1. BaSrLa2V2O8 (space group Amm2, No. 38): WC (remark: another spin order may be lower) net moment 3.94 μB per formula unit
2. Ca2Fe3CoSi4 (space group C222, No. 21): rVV10 (remark: another spin order may be lower) total spin moment 1.25 μB per formula unit
3. TiGe (space group Pnma, No. 62): r2SCAN magnetic moment per formula unit 0.00 μB
4. Ti2ReRu3Ge2 (space group Pn-3m, No. 224): r2SCAN net magnetic moment 0.00 μB per formula unit
5. Y2S3 (space group R-3c, No. 167): r2SCAN net magnetic moment 0.00 μB per formula unit
6. BaVOF4 (space group Fdd2): PBE+U magnetic moment per formula unit 1.00 μB
7. CrCo4Si2 (space group Pnma, No. 62): PBE magnetic moment 0.00 μB per formula unit
8. distorted infinite-layer CaFeO2: r2SCAN+U magnetic moment 0.00 μB per formula unit